Calculated properties

## NiP in Pbca
HSE06 + spin-orbit coupling results
intrinsic Seebeck coefficient at 300 K: -2 μV K⁻¹
intrinsic Seebeck coefficient at 600 K: -4 μV K⁻¹
intrinsic Seebeck coefficient at 900 K: -5 μV K⁻¹

## c-BN, oxygen-oxygen pair (ON–ON)
HSE results
association energy for (O_N-O_N)⁺² from O_N⁺¹ + O_N⁺¹ (positive if bound): -0.75 eV
association energy for (O_N-O_N)⁰ from O_N⁻¹ + O_N⁺¹ (positive if bound): 2.05 eV

## AuGeAs2 in C2/m, at 20 GPa
PET-OMAD-S (machine-learned potential) results
remark: doubtful: it relaxed to a cell whose proportions differ from the given one's by over 8%
lowest q = 0 optical phonon frequency ν_opt (minus sign if imaginary): 50.56 1/cm

## monolayer WS2 on PtTe
r2SCAN+rVV10 results
W_ad (unrelaxed): 0.326 J m⁻²
interfacial spacing: 3.41 Å
contact work function: 4.78 eV
vacuum level change (sheet-covered minus bare surface): 0.0707 eV

## delta-GeS2 in I41/acd, Ga on Ge's site
r2SCAN+rVV10 with HSE06 band edges results
remark: further charges may be stable
number of singly occupied orbitals in the 0 charge state: 1
number of singly occupied orbitals in the -1 charge state: 0.00

## Ga₃Zn₃Ti₂ in Pmmm
r²SCAN results
remark: metallic, and in good metals electrons carry most of the heat
Pugh ratio (K/G): 1.47
longitudinal speed of sound: 5.65 km/s
transverse speed of sound: 3.37 km/s
Debye-averaged speed of sound: 3.73 km/s
Debye temperature: 453 K
glass limit of κ_lat: 1.1 W/m-K

## Ir₂Si in Fm-3m
PET-OMat-S (machine-learned potential) results
compression modulus: 254 GPa

## MoO₃(100) on top of PtAs₂(100)
r2SCAN+rVV10 results
work of interfacial separation: 0.601 J m⁻²
minimum atom–atom distance between film and substrate: 1.75 Å
dipole potential step across the interface: 1.96 eV